ScTi2S4 [C2/m] / HSE06 / theoretical Eg: 0.43 eV